When rhombohedral GaScO<sub>3</sub> (R-3, No. 148) is calculated with MACE-MPA-0+D3(BJ) (machine-learned potential), the unit cell volume (hexagonal axes) is 324.2 Å³ and the number of formula units Z is 6.

We ran MS-B86bl on tetragonal CaPt<sub>2</sub>AlSn (P4/nmm, No. 129) and found that its unit cell volume (10 atoms) is 204.5 Å³.

We ran r²SCAN+rVV10 on RbKHfS3 (C2/c) and found that its unit cell volume (24 atoms) is 709.0 Å³.

When monoclinic Tl<sub>2</sub>Sc<sub>3</sub>Te<sub>6</sub> (C2/m, No. 12) is calculated with r²SCAN+rVV10, the unit cell volume (Z = 2) is 716.3 Å³.

We ran r2SCAN on cubic AcRh<sub>3</sub>B (Pm-3m, No. 221) and found that its unit cell volume is 80.65 Å³ and its number of atoms in the cell is 5.

When Nb3Ru (Cmcm) is calculated with r2SCAN, the unit cell volume (16 atoms) is 267.2 Å³.

We ran TPSS on tetragonal MgZnCu<sub>2</sub>N (P4/mmm, No. 123) and found that its unit cell volume (Z = 1) is 67.94 Å³ and its volume per atom is 13.59 Å³.

When tetragonal BaCaBe<sub>4</sub>N<sub>4</sub> (I422, No. 97) is calculated with r²SCAN+rVV10, the unit cell volume is 242.4 Å³ and the number of atoms in the cell is 20.

When trigonal Zr<sub>2</sub>MoC<sub>2</sub>N (P-3m1, No. 164) is calculated with PET-OMAD-S (machine-learned potential), the unit cell volume (Z = 1) is 68.80 Å³ and the volume per atom is 11.47 Å³.

When tetragonal Ca<sub>4</sub>AgO<sub>5</sub> (I4/m, No. 87) is calculated with r2SCAN, the unit cell volume (20 atoms) is 272.2 Å³.

When rhombohedral LaYS<sub>2</sub> (R3m, No. 160) is calculated with rSCAN, the unit cell volume (hexagonal axes) is 282.9 Å³ and the number of formula units Z is 3.

When orthorhombic MnFeO<sub>2</sub>(OH)<sub>2</sub> (Pmn2<sub>1</sub>, No. 31) is calculated with r2SCAN, the unit cell volume is 139.2 Å³ and the number of formula units Z is 2.